First-principles data

[r2SCAN meta-GGA] La2Rh2Pd (Immm, no. 71): mean imaginary dielectric constant ε₂ due to interband transitions at wavelengths of 800 to 2500 nm = 34
[r2SCAN meta-GGA] Zr2Pd2Zn (P4/mbm, no. 127): mean imaginary dielectric constant ε₂ due to interband transitions at wavelengths of 800 to 2500 nm = 43
[r2SCAN meta-GGA] Pt5Cu7 (C222, no. 21): mean imaginary dielectric constant ε₂ due to interband transitions at wavelengths of 800 to 2500 nm = 56
[r2SCAN meta-GGA] TiBiSb (Ima2): mean imaginary dielectric constant ε₂ due to interband transitions at wavelengths of 800 to 2500 nm = 37
[r2SCAN meta-GGA] Y5In2O2 (Imma, no. 74): mean imaginary dielectric constant ε₂ due to interband transitions at wavelengths of 800 to 2500 nm = 21
[r2SCAN meta-GGA] Sc4NiRu2Sn (R-3m, no. 166): mean imaginary dielectric constant ε₂ due to interband transitions at wavelengths of 800 to 2500 nm = 41
[r2SCAN meta-GGA] Ba2Rh2Sn3 (C2/m, no. 12): mean imaginary dielectric constant ε₂ due to interband transitions at wavelengths of 800 to 2500 nm = 21
[r2SCAN meta-GGA] La2Ni2Rh (Immm): mean imaginary dielectric constant ε₂ due to interband transitions at wavelengths of 800 to 2500 nm = 32
[r2SCAN meta-GGA] TiPt7Ge2 (I4/mmm, no. 139): mean imaginary dielectric constant ε₂ due to interband transitions at wavelengths of 800 to 2500 nm = 32
[r2SCAN meta-GGA] LaIr2P (P6222): mean imaginary dielectric constant ε₂ due to interband transitions at wavelengths of 800 to 2500 nm = 18
[r2SCAN meta-GGA] ScZr2Ni4Si4 (Immm): mean imaginary dielectric constant ε₂ due to interband transitions at wavelengths of 800 to 2500 nm = 25
[r2SCAN meta-GGA] Y2MgGe2 (P4/mbm, no. 127): mean imaginary dielectric constant ε₂ due to interband transitions at wavelengths of 800 to 2500 nm = 16
[r2SCAN meta-GGA] Sc3IrSi3 (C2/m, no. 12): mean imaginary dielectric constant ε₂ due to interband transitions at wavelengths of 800 to 2500 nm = 30
[r2SCAN meta-GGA] Nb2GaAl (P21/m): mean imaginary dielectric constant ε₂ due to interband transitions at wavelengths of 800 to 2500 nm = 36
[r2SCAN meta-GGA] ordered W0.25Mo0.75B (Amm2, no. 38): mean imaginary dielectric constant ε₂ due to interband transitions at wavelengths of 800 to 2500 nm = 37
[r2SCAN+rVV10] Y4RhTe2Se (P2/m, no. 10): mean imaginary dielectric constant ε₂ due to interband transitions at wavelengths of 800 to 2500 nm = 14